First-principles data

With r2SCAN meta-GGA, we obtain for EuZr₆WO₁₆ (P1) a volume of the unit cell of 291.6 Å³, a number of atoms in the cell of 24 and a volume per atom of 12.15 Å³.

With HISS, we obtain for Ag₃In₅ (Cm) a volume of the unit cell of 357.7 Å³, a number of formula units Z of 2 and a volume per atom of 22.36 Å³.

With r2SCAN meta-GGA, we obtain for ilmenite-type sodium metaniobate a volume of the unit cell (hexagonal axes, Z = 6) of 384.2 Å³.

Calculations on orthorhombic lanthanum indium oxide (Pnma) with vdW-DF3-opt2 yield a volume of the unit cell (20 atoms) of 282.0 Å³ and a volume per atom of 14.10 Å³.

With MACE-MPA-0 (machine-learned potential), we obtain for Ta3CN2 (R32) a volume of the unit cell (hexagonal axes, 18 atoms) of 200.8 Å³ and a volume per atom of 11.16 Å³.

With GAM, we obtain for Ni₂SSe (P4̄m2) (remark: doubtful: it relaxed to a cell whose proportions differ from the given one's by over 8%) a volume of the unit cell of 72.50 Å³ and a number of atoms in the cell of 4.

With DFT (PBEsol), we obtain for Pt₄Cu₃AgBi₈ (P3̄m1) a volume of the unit cell (16 atoms) of 357.5 Å³ and a volume per atom of 22.34 Å³.

Calculations on Nb₉Zn₃Ga₂C₄ (P6̄m2) with r2SCAN meta-GGA yield a volume of the unit cell of 267.7 Å³ and a number of formula units Z of 1.

With r2SCAN meta-GGA, we obtain for Ta₆NbW₃ (P4/mmm) a volume of the unit cell of 172.8 Å³, a number of formula units Z of 1 and a volume per atom of 17.28 Å³.

With HSE06 hybrid DFT, we obtain for InSbS₃Se (P1) a volume of the unit cell (6 atoms) of 183.3 Å³.

With r2SCAN+rVV10, we obtain for MgBeF₄ (Cmcm) a volume of the unit cell (24 atoms) of 247.2 Å³.

With r2SCAN meta-GGA, we obtain for Ba₄Zn₂O (P4/nmm) a volume of the unit cell of 545.6 Å³ and a number of formula units Z of 2.